formula, symmetry, method, result
YTa2Fe2, I4/mmm, r²SCAN, elastic constant (C11) 196 GPa; elastic constant (C12) 121 GPa; elastic constant (C13) 84.9 GPa; elastic constant (C33) 154 GPa; elastic constant (C44) 49.2 GPa; elastic constant (C66) 96.6 GPa
MgMnTi(PO4)3, Cc, r2SCAN+U, elastic constant (C46) -9.8 GPa
CoPt4Zn, P4/mmm, r²SCAN, elastic constant (C11) 414 GPa; elastic constant (C12) 118 GPa; elastic constant (C13) 185 GPa; elastic constant (C33) 298 GPa; elastic constant (C44) 90.7 GPa; elastic constant (C66) 53.6 GPa
Ca6MgAl, I4/mmm, r²SCAN, elastic constant (C11) 41.8 GPa; elastic constant (C12) 7.6 GPa; elastic constant (C13) 19.5 GPa; elastic constant (C33) 30.1 GPa; elastic constant (C44) 22.4 GPa; elastic constant (C66) 17.2 GPa
Zr3TiIn2, Cmmm, r²SCAN, elastic constant (C11) 123 GPa; elastic constant (C12) 77.3 GPa; elastic constant (C13) 94.4 GPa; elastic constant (C22) 134 GPa; elastic constant (C23) 82.9 GPa; elastic constant (C33) 128 GPa
LaMg3Ge2, C2/m, r²SCAN, elastic constant (C46) 21.5 GPa
Cu2CrSiS4, I-42m, r²SCAN, elastic constant (C11) 122 GPa; elastic constant (C12) 76.4 GPa; elastic constant (C13) 64.7 GPa; elastic constant (C33) 99.5 GPa; elastic constant (C44) 36.3 GPa; elastic constant (C66) 43.0 GPa
Bi2ZnCrO6, Cm, r2SCAN+U, elastic constant (C46) -1.8 GPa